[r2SCAN+rVV10 with HSE06 band edges] 3R-MoTe2, F(Te) center, Wyckoff site 3a, (x, y, z) = (0, 0, 0.25), atomic chemical potentials minimizing the defect formation energy: defect formation energy at the valence band maximum (q = +1) = 1.10 eV, defect formation energy at the valence band maximum (q = 0) = 1.88 eV, defect formation energy at the valence band maximum (q = -1) = 3.10 eV
[r2SCAN+rVV10] orthorhombic Ca2MnO4(010) surface (No. 55), 13.9 Å slab (remark: doubtful: it includes the strain energy of another functional's geometry): E_surf = 1.97 J m-2